First-principles data

Within PET-OMat-S (machine-learned potential), HfPdGeSi [Pmn21] is found to have a lowest optical phonon frequency at Γ (imaginary shown as negative) of 64.77 cm⁻¹.
IrMo$_7$ [I4/mmm, No. 139] was studied in GGA-PBEsol, where its lowest optical phonon frequency at Γ (imaginary shown as negative) equals 73.95 cm⁻¹.
Ga$_2$N$_4$SnZn [I-4, No. 82] was studied in DFT-LDA, where its lowest optical phonon frequency at Γ (imaginary shown as negative) equals 161.8 cm⁻¹.
Within GAM, Cu$_2$Se$_2$Sr [P-3m1, No. 164] is found to have a lowest optical phonon frequency at Γ (imaginary shown as negative) of -35.56 cm⁻¹.
Ag2CuAlSe4 [I-4] was studied in PET-MAD-S 1.6 (machine-learned potential), where its lowest optical phonon frequency at Γ (imaginary shown as negative) equals 38.61 cm⁻¹.
Within r²SCAN, Mg2STe [P3m1] (at 4 GPa) is found to have a lowest optical phonon frequency at Γ (imaginary shown as negative) of 59.54 cm⁻¹, a κ$_l$,avg (300 K) of 9.215 W/m-K, a κ$_{lat}$ ⊥ c at room temperature of 9.898 W/m-K, a c-axis κ$_{lat}$ at room temperature of 7.850 W/m-K and a mean phonon thermal conductivity κ$_{ph}$ at room temperature, excluding phonon-isotope scattering of 9.482 W/m-K.
HRhS$_2$ [Pmn2$_1$, No. 31] (+1% biaxial strain in the (010) plane) was studied in rVV10, where its lowest optical phonon frequency at Γ (imaginary shown as negative) equals 94.74 cm⁻¹.
BaBrSe [Immm, No. 71] was studied in GGA-PBEsol, where its lowest optical phonon frequency at Γ (imaginary shown as negative) equals 41.56 cm⁻¹.
Within r2SCAN+rVV10, PdTeO3 [P21/m] (+0.5% biaxial strain in the (001) plane) is found to have a lowest optical phonon frequency at Γ (imaginary shown as negative) of 88.70 cm⁻¹.
tantalum monoarsenide [I4$_1$md, No. 109] (+1.5% uniaxial strain along [001]) was studied in SevenNet-0+D3(BJ) (machine-learned potential), where its lowest optical phonon frequency at Γ (imaginary shown as negative) equals 84.23 cm⁻¹.
Within r²SCAN, Na2SnGeCl6 [R3] is found to have a lowest optical phonon frequency at Γ (imaginary shown as negative) of 41.92 cm⁻¹, an orientationally averaged electronic relative permittivity ε$_r$,∞ of 2.820, a directionally averaged long-wavelength refractive index of 1.679 and a n$_e$ − n$_o$ of -0.022.
BaN$_2$Sn [P4/nmm, No. 129] was studied in r²SCAN, where its lowest optical phonon frequency at Γ (imaginary shown as negative) equals 82.65 cm⁻¹.